Calculations on Bi2GeSe4 [R-3m] with r2SCAN shifted to the HSE06 gap + SOC yield a no(589 nm) of 5.01 and a refractive index along the c axis at 589 nm of 5.39. Calculations on cotunnite (PbCl2) [Pnma] with r2SCAN+rVV10 shifted to the HSE06 gap yield an index of refraction for a-polarized light (589 nm) of 2.26, a refractive index at 589 nm for light polarized along b of 2.33 and a refractive index along the c axis at 589 nm of 2.26. Measurements on it find a refractive index of 2.2 (cotunnite, at 589 nm) and a refractive index of 2.217 (cotunnite, at 589 nm, natural mineral). Calculations on orthorhombic Er₂B₂O₅Cl₂ [Pbam] with r2SCAN shifted to the HSE06 gap yield an index of refraction for a-polarized light (589 nm) of 1.66, a refractive index at 589 nm for light polarized along b of 1.65 and a refractive index along the c axis at 589 nm of 1.69. With r2SCAN shifted to the HSE06 gap, we obtain for LiLa2TaO6 [P21/c] a n(589 nm) at 18° from c of 2.08, a refractive index at 589 nm for light polarized along b of 2.10 and a refractive index at 589 nm in a direction 17° from the a axis of 2.11. Calculations on monoclinic SrZnCmRuO₆ [Pc] with r2SCAN shifted to the HSE06 gap yield a refractive index nearly perpendicular to (100) at a wavelength of 589 nm of 2.56, a n(589 nm) at 3° from c of 2.61 and a refractive index at 589 nm for light polarized along b of 2.63. With r2SCAN shifted to the HSE06 gap, we obtain for triclinic ZnSnF₄ [P1̄] a n(589 nm) at 46° from c of 1.77, a refractive index at 589 nm in a direction 27° from the a axis of 1.79 and a principal refractive index at 589 nm (8° from b) of 1.86. Calculations on rhombohedral NiCrF₆ [R3̄] with r2SCAN+U shifted to the HSE06 gap yield a no(589 nm) of 1.81 and a refractive index along the c axis at 589 nm of 1.83. With r2SCAN+rVV10 shifted to the HSE06 gap, we obtain for C6H4BO2Cl [C2/c] a refractive index at 589 nm nearly normal to the ab plane of 1.53, a refractive index at 589 nm in a direction 6° from the a axis of 1.86 and a refractive index at 589 nm for light polarized along b of 2.00. Calculations on rhombohedral CeCu₂Cl₆ [R3] with r2SCAN+rVV10 shifted to the HSE06 gap yield a no(589 nm) of 2.89 and a refractive index along the c axis at 589 nm of 3.04. With r2SCAN shifted to the HSE06 gap, we obtain for orthorhombic KAuS₅ [Ibam] an index of refraction for a-polarized light (589 nm) of 2.20, a refractive index at 589 nm for light polarized along b of 2.45 and a refractive index along the c axis at 589 nm of 2.69. Calculations on monoclinic BaFeNpO₅ [C2/c] with r2SCAN+U shifted to the HSE06 gap yield a n(589 nm) at 21° from c of 2.30, a refractive index at 589 nm in a direction 42° from the a axis of 2.47 and a refractive index at 589 nm for light polarized along b of 2.79. Calculations on monoclinic C₁₂H₁₃N₃O₄ [Cc] with r2SCAN+rVV10 shifted to the HSE06 gap yield a n(589 nm) at 22° from c of 1.66, a refractive index at 589 nm in a direction 63° from the a axis of 1.80 and a refractive index at 589 nm for light polarized along b of 1.94.